Calculated properties

PBEsol run on NiCoMn₂Sb₂ (space group R3m, no. 160) finished: unit cell volume (hexagonal axes, Z = 3) = 287.8 Å³
r2SCAN run on TaNbS (space group P4/nmm) finished: unit cell volume (6 atoms) = 103.8 Å³